First-principles data

rhombohedral Yb<sub>4</sub>Al<sub>2</sub>Sb<sub>2</sub>Se<sub>3</sub> (space group R-3m, no. 166); r2SCAN meta-GGA; cell volume (hexagonal axes, 33 atoms): 866.2 Å³; volume per atom: 26.25 Å³
orthorhombic TiSi (space group Cmmm, no. 65); DFT-LDA; cell volume: 55.18 Å³; number of atoms in the cell: 4
rhombohedral ScBH (space group R-3m, no. 166); r2SCAN+rVV10; cell volume (hexagonal axes, Z = 6): 168.7 Å³; volume per atom: 9.370 Å³
LuLaTa2O8 (space group P2); SevenNet-l3i5 (machine-learned potential); unit cell volume: 159.4 Å³; number of atoms in the cell: 12; volume per atom: 13.28 Å³
perovskite GdGaO<sub>3</sub>; PBE+U; volume of the unit cell (20 atoms): 233.6 Å³; volume per atom: 11.68 Å³
monoclinic La<sub>3</sub>ScN<sub>2</sub>O<sub>3</sub> (space group Cm, no. 8); HSE06 hybrid DFT; cell volume (Z = 2): 317.4 Å³
Zr5Al2C3 (space group R-3m); r2SCAN meta-GGA; volume of the unit cell (hexagonal axes): 497.0 Å³; number of atoms in the cell: 30
orthorhombic Be<sub>4</sub>PO<sub>2</sub>N<sub>3</sub> (space group Cmc2<sub>1</sub>, no. 36); r2SCAN meta-GGA; unit cell volume: 297.6 Å³; number of formula units Z: 4; volume per atom: 7.440 Å³
tetragonal AgZnSiO<sub>2</sub>(BO<sub>3</sub>) (space group I-4, no. 82); DFT (PBEsol); cell volume V (Z = 8): 1094 Å³
orthorhombic InGaS<sub>2</sub> (space group Pmn2<sub>1</sub>, no. 31); r2SCAN+rVV10; unit-cell volume: 175.7 Å³; number of formula units Z: 2
hexagonal HgO (space group P6<sub>3</sub>mc, no. 186); r2SCAN meta-GGA; conventional cell volume: 68.38 Å³; number of formula units Z: 2
tetragonal GeTe<sub>2</sub> (space group P4<sub>1</sub>2<sub>1</sub>2, no. 92); r2SCAN50+SOC; unit cell volume: 415.3 Å³; number of atoms in the cell: 12
rhombohedral LiAlNb<sub>2</sub>Se<sub>4</sub>Cl<sub>3</sub> (space group R3, no. 146); optB86b-vdW; unit-cell volume (hexagonal axes, Z = 6): 1577 Å³
Si2GeSn (space group R3m); PET-MAD-S 1.6 (machine-learned potential); conventional cell volume (hexagonal axes): 289.7 Å³; number of atoms in the cell: 12
orthorhombic Al<sub>2</sub>TaNbO<sub>8</sub> (space group Immm, no. 71); DFT (PBEsol); unit cell volume: 247.9 Å³; number of formula units Z: 2
trigonal W<sub>2</sub>Re<sub>2</sub>S<sub>5</sub>Te<sub>3</sub> (space group P3m1, no. 156); r2SCAN+D3(BJ); unit cell volume: 239.6 Å³; number of formula units Z: 1